Calculated properties

ordered Ta1.5Nb0.5Se [P4mm]
functional: r2SCAN+rVV10
cell volume: 113.1 Å³
number of atoms in the cell: 6

ScGa2AlN4 [Pmm2]
functional: r²SCAN
cell volume (8 atoms): 95.15 Å³
volume per atom: 11.89 Å³

ordered Cs0.5Na0.5BBr4 [P-3]
functional: r2SCAN+rVV10
cell volume: 345.7 Å³
number of atoms in the cell: 12
volume per atom: 28.81 Å³

Sc5Hf3N8 [R-3m]
functional: SevenNet-l3i5 (machine-learned potential)
cell volume (hexagonal axes, Z = 3): 555.7 Å³